First-principles data

Sr2CaO2I2 in C2/m by r²SCAN → unit cell volume 379.2 Å³, number of atoms in the cell 14